First-principles data

AMSET without the carriers' screening of phonons (r2SCAN's bands fitted to HSE06's, without spin-orbit coupling) predicts that monoclinic Zn2Al2S5 in P2_1 (temperature: 300, bands: hse06, carriers: electrons, doping: 19) has a thermoelectric power from AMSET for 10¹⁹ electrons/cm³ at 300 K of -138 μV K⁻¹, a (S²σ)_max (n-type, T = 300 K, AMSET) of 2.1 μW/(cm K²), an AMSET power factor at 300 K and optimal electron doping along the most favourable axis of 2.3 μW/(cm K²), a thermoelectric power factor (PF) anisotropy ratio, best/worst axis, with electron doping optimised for the best axis (AMSET, T = 300 K) of 1.1 and a zT_max (n-type, 300 K, assumed κ_lat) of 0.06.